Simulation summary

neodymium zirconium oxide [Fd-3m] | r2SCAN, quasi-harmonic to first order | r²SCAN orientation-averaged coefficient of linear thermal expansion at 300 K: 11.2 ppm/K | r²SCAN mean coefficient of linear thermal expansion (CLTE) between 300 and 1000 K: 12.3 ppm/K | r2SCAN Grüneisen parameter γ at 300 K: 2.43 | isochoric temperature derivative of pressure at 300 K from r2SCAN: 5.76 MPa/K; vs experimental value: linear thermal expansion coefficient 10.1 10⁻⁶/K (mean value)
Os11IrSi12 [P3] | r2SCAN, quasi-harmonic to first order | r²SCAN orientation-averaged coefficient of linear thermal expansion at 300 K: 3.7 ppm/K | r²SCAN mean coefficient of linear thermal expansion (CLTE) between 300 and 1000 K: 4.0 ppm/K | r2SCAN Grüneisen parameter γ at 300 K: 0.86 | isochoric temperature derivative of pressure at 300 K from r2SCAN: 2.30 MPa/K